Formula; Symmetry; System; Functional; Remark; Result
ZrVN; P4/nmm, #129; NSP calculation; r²SCAN; -; formation enthalpy -1.36 eV/atom
YAG (yttrium aluminium garnet); Ia-3d, #230; -; DFT-LDA; the highest polar mode's; zone-center TO phonon frequency 795 cm-1